[r2SCAN] PtBaH6 (R-3m, #166): me* = 0.46 m₀
[r²SCAN+rVV10] RuIn2I8 (C2/m, #12): me* = 0.79 m₀
[r²SCAN+U] Nb2NiMg2O8 (C2/c, #15): me* = 5.00 m₀
[r2SCAN] LiScAuAl (F-43m): me* = 0.77 m₀
[r²SCAN+U] SrCrP2O8 (P-1, #2): me* = 30.00 m₀
[r2SCAN] HgAg2GeTe2S2 (C2, #5) (remark: doubtful: the gap is so narrow that the bands may be inverted): me* = 0.07 m₀
[r²SCAN+rVV10] C8H16BaN4O9S2 (P-1): me* = 35.00 m₀
[LDA] Sn2ZrS5Se (Cm, #8), 2D slab, 2 layers: me* = 0.88 m₀
[N12] K4AuCuAsP (Cm), at 3 GPa: me* = 0.34 m₀
[r2SCAN] Ag3PO4 (I-42m): me* = 0.41 m₀
[r²SCAN+rVV10] C16H28N2O5 (P1, #1): me* = 13.00 m₀
[r2SCAN] IrAsP (P21/c): me* = 0.89 m₀
[LDA] LuH2I (R-3m, #166): me* = 1.44 m₀
[PBEsol] In2TlKCl4 (P2/m, #10) (remark: doubtful): me* = 0.35 m₀
[vdW-DF-C09] PdKCsSi2 (P-6m2, #187): me* = 0.36 m₀
[r²SCAN+rVV10] C24H30Cl4N4O2 (P-1, #2): me* = 38.00 m₀